Calculated properties

| Crystal | Symmetry | System | Method | Energy of cleavage [J m-2] |
|---|---|---|---|---|
| CuSbPCl | P3m1 | sheet, 4 layers | DFT-LDA | 0.61 |